DFT results

In experiments on OsO2 (P42/mnm), the linear thermal expansion coefficient is 0 10⁻⁶/K (rutile, along c, 298 K), the heat capacity is 13.646 cal/(mol K) (298 K) and the standard entropy is 12.4 cal/(mol K) (298 K). tetragonal osmium(IV) oxide (OsO2) in #136 was studied in PET-OMAD-S (machine-learned potential), where its lowest Γ-point phonon frequency excluding acoustic modes (imaginary reported as negative) equals 155.2 1/cm, its linear CTE α_avg (300 K) equals 2.361 ppm/°C, its average Grüneisen parameter at 300 K equals 0.700, its heat capacity at 300 K under constant pressure equals 54.24 J/(mol K) and its entropy at 298.15 K equals 52.68 J/(mol K).